DFT results

When manganese [Im3̄m] is calculated with MEAM (force field), the cell volume V is 24.93 Å³ and the number of atoms in the cell is 2.
We ran r2SCAN meta-GGA on La₂Au₃Sn₅ [Cmc2₁] and found that its conventional cell volume (40 atoms) is 1041 Å³.
We ran PET-OMAD-S (machine-learned potential) on InAlSbAs [R3m] and found that its unit cell volume (hexagonal axes, 12 atoms) is 343.0 Å³.
We ran r2SCAN meta-GGA on Rb₂BO₃ [P6₃/mmc] and found that its unit cell volume (12 atoms) is 234.6 Å³.
When RbPbBi [P6₃mc] is calculated with GGA-PBEsol, the conventional cell volume (Z = 2) is 247.8 Å³.
We ran r²SCAN+rVV10 on FeInSe2 [C2/m] and found that its volume of the conventional unit cell (16 atoms) is 381.6 Å³.
We ran HSE06 hybrid DFT on MnCo₂Al₃ [P4/mmm] (remark: doubtful) and found that its unit cell volume is 74.45 Å³, its number of atoms in the cell is 6 and its volume per atom is 12.41 Å³.
When AuCd-type MoPt is calculated with r²SCAN+D4, the unit cell volume is 60.08 Å³, the number of formula units Z is 2 and the volume per atom is 15.02 Å³.
We ran r²SCAN+rVV10 on VTiTaC₃ [C2] and found that its volume of the conventional unit cell (12 atoms) is 120.6 Å³.
When Ti₄ReSe₈ [C2/m] is calculated with GGA-PBEsol, the volume of the conventional unit cell (Z = 2) is 503.3 Å³.
When La₂SnSe₅ [Pbam] is calculated with HSEsol, the cell volume (Z = 2) is 397.0 Å³ and the volume per atom is 24.81 Å³.
When Cs₂KYI₆ [Fm3̄m] is calculated with r²SCAN+rVV10, the unit cell volume (Z = 4) is 1959 Å³ and the volume per atom is 48.98 Å³.
When RbCr₂Cl₆ [Cm] is calculated with r²SCAN+U+rVV10, the cell volume V is 501.1 Å³, the number of formula units Z is 2 and the volume per atom is 27.84 Å³.
We ran PET-OMAD-S (machine-learned potential) on gallium arsenide [R3̄m] and found that its volume of the conventional unit cell (hexagonal axes, Z = 6) is 276.6 Å³.
We ran DFT-LDA on Tl₃PBr₆ [Fm3̄m] and found that its unit cell volume (Z = 4) is 1273 Å³.
We ran PET-OMAD-S (machine-learned potential) on LuIn₃ [Pm3̄m] and found that its cell volume V is 92.90 Å³, its number of formula units Z is 1 and its volume per atom is 23.22 Å³.
When Y5PtAu4 [P4/mmm] is calculated with GGA-PBEsol, the unit-cell volume (10 atoms) is 220.1 Å³ and the volume per atom is 22.01 Å³.
We ran r²SCAN+rVV10 on CuSiB₆S₂ [P1̄] and found that its unit-cell volume (Z = 2) is 233.8 Å³.
When AlB5N6 [R3] is calculated with GGA-PBEsol, the cell volume V (hexagonal axes) is 236.9 Å³ and the number of formula units Z is 3.
When Hf₅C₄O [R3̄m] is calculated with SOGGA, the volume of the conventional unit cell (hexagonal axes, Z = 3) is 361.3 Å³ and the volume per atom is 12.04 Å³.
When TaNbVN₃ [P3m1] is calculated with r2SCAN meta-GGA, the unit cell volume is 60.83 Å³ and the number of formula units Z is 1.
When SrAg2GeS2Se2 [P21212] is calculated with r2SCAN meta-GGA, the conventional cell volume (16 atoms) is 388.8 Å³.
We ran r2SCAN meta-GGA on TiRe₃ [P6₃/mmc] and found that its cell volume (8 atoms) is 120.3 Å³.
When potassium thioarsenite [P2₁3] is calculated with r2SCAN meta-GGA, the unit cell volume (28 atoms) is 828.2 Å³.